| formula | space group | method | calculated absorption onset energy minus bandgap [eV] | E_onset (direct absorption, α = 10/μm) [eV] | direct absorption coefficient at 589 nm [per μm] | limiting efficiency of a 0.5-micrometre-thick solar cell based on the direct absorption spectrum [%] |
|---|---|---|---|---|---|---|
| TlBa₂AcO₅ | Cmc2₁ | r2SCAN shifted to the HSE06 gap | 0.40 | 3.39 | 0.00 | 7.2 |
| CsLi₂BiI₆ | R3̄ | r2SCAN shifted to the HSE06 gap with spin–orbit coupling | 0.09 | 2.66 | 0.00 | 9.9 |